crystal  symmetry  case  method  Seebeck coefficient at 600 K (doping 1e+18 per cm³) [μV/K]  Seebeck coefficient at 600 K (doping 1e+19 per cm³) [μV/K]  Seebeck coefficient at 600 K (doping 1e+20 per cm³) [μV/K]  Seebeck coefficient at 600 K (doping 1e+21 per cm³) [μV/K]
CaSeO$_4$·2H$_2$O  C2/c  n-type carriers  r2SCAN + SOC  -527  -330  -150  -38